First-principles data

With r2SCAN meta-GGA, we obtain for monoclinic Hf3O8Sn (P2) a Frohlich coupling (hole) of 5.1 and a Frohlich coupling (electron) of 2.5.
With r2SCAN meta-GGA, we obtain for Ga7AlAs8 (F-43m) a Frohlich coupling (hole) of 0.16 and a Frohlich coupling (electron) of 0.064.